r2SCAN+rVV10 gives tetragonal HgI2 (001) deposited on cubic Ge (100) a work of separation of 0.931 J/m², a minimum atom–atom distance between film and substrate of 2.51 Å and a dipole potential step across the interface of 0.264 eV.
r2SCAN+rVV10 predicts that trigonal Sb2Te (0001) deposited on rhombohedral GeTe (11-20) (remark: this method failed a lab check: work of separation) has a work of separation of 0.33 J/m².
r2SCAN+rVV10 gives trigonal Sb2Te (0001) deposited on fcc Ni (111) a work of separation of 1.82 J/m², a minimum atom–atom distance between film and substrate of 2.56 Å and a work function of Sb2Te minus that of Ni of -0.839 eV.
r2SCAN+rVV10 gives Im-3m Li(111) on P63/mmc MoS2(0001) (remark: this method failed a lab check: work of separation) a work of separation of 1.06 J/m².
r2SCAN+rVV10 predicts that orthorhombic antiperovskite Sr3SiO (100) deposited on cubic InP (110) has a work of separation of 1.32 J/m² and a minimum atom–atom distance between film and substrate of 2.52 Å.
r2SCAN+rVV10 gives cubic GaAs (111)A deposited on orthorhombic RuGa2 (001), fit 2 a work of separation of 1.70 J/m², a minimum atom–atom distance between film and substrate of 2.35 Å and a dipole potential step across the interface of 0.725 eV.
r2SCAN+rVV10 gives bcc Li (110) deposited on tetragonal Hf2Ge (211) a work of separation of 1.88 J/m², a minimum atom–atom distance between film and substrate of 2.54 Å and a work function of Li minus that of Hf2Ge of -0.974 eV.
r2SCAN+rVV10 predicts that monoclinic Nb6C5 (11-1) deposited on tetragonal NbP (101) has a work of separation of 3.34 J/m², a minimum atom–atom distance between film and substrate of 2.35 Å and a work function of Nb6C5 minus that of NbP of -1.82 eV.